Simulation summary

r²SCAN, harmonic gives AgTaS$_3$ [Cmcm, No. 63] a band-edge frequency ratio f$_{upper}$/f$_{lower}$ of the first phononic bandgap calculated with r2SCAN (1 if no gap exists) of 1, a phonon cutoff frequency from r2SCAN of 391 cm-1, a lowest optical phonon frequency ω$_{opt}$(Γ) in r2SCAN (< 0 if imaginary) of 29 cm-1, a centroid of the Ag-projected phonon DOS calculated with r2SCAN of 74 cm-1, a one-dimensional root-mean-square displacement of silver at 298 K from r2SCAN of 0.192 angstrom and a one-dimensional root-mean-square displacement of silver at 0 K from r2SCAN of 0.0577 angstrom. r²SCAN, harmonic gives La$_3$Ge$_2$Cl [Immm, No. 71] a band-edge frequency ratio f$_{upper}$/f$_{lower}$ of the first phononic bandgap calculated with r2SCAN (1 if no gap exists) of 1, a phonon cutoff frequency from r2SCAN of 184 cm-1, a lowest optical phonon frequency ω$_{opt}$(Γ) in r2SCAN (< 0 if imaginary) of 78 cm-1, a centroid of the Ge-projected phonon DOS calculated with r2SCAN of 135 cm-1, a one-dimensional root-mean-square displacement of germanium at 298 K from r2SCAN of 0.091 angstrom and a one-dimensional root-mean-square displacement of germanium at 0 K from r2SCAN of 0.0436 angstrom. r²SCAN, harmonic gives stannite-type Cu$_2$HgGeS$_4$ a band-edge frequency ratio f$_{upper}$/f$_{lower}$ of the first phononic bandgap calculated with r2SCAN (1 if no gap exists) of 1.06, a phonon cutoff frequency from r2SCAN of 386 cm-1, a lowest optical phonon frequency ω$_{opt}$(Γ) in r2SCAN (< 0 if imaginary) of 45 cm-1, a centroid of the Cu-projected phonon DOS calculated with r2SCAN of 112 cm-1, a one-dimensional root-mean-square displacement of copper at 298 K from r2SCAN of 0.130 angstrom and a one-dimensional root-mean-square displacement of copper at 0 K from r2SCAN of 0.0541 angstrom. r²SCAN, harmonic predicts that IrCsS2 [P6_3/mmc, #194] has a band-edge frequency ratio f$_{upper}$/f$_{lower}$ of the first phononic bandgap calculated with r2SCAN (1 if no gap exists) of 1.49, a phonon cutoff frequency from r2SCAN of 366 cm-1, a lowest optical phonon frequency ω$_{opt}$(Γ) in r2SCAN (< 0 if imaginary) of 39 cm-1, a centroid of the Cs-projected phonon DOS calculated with r2SCAN of 75 cm-1, a one-dimensional root-mean-square displacement of cesium at 298 K from r2SCAN of 0.114 angstrom and a one-dimensional root-mean-square displacement of cesium at 0 K from r2SCAN of 0.0433 angstrom.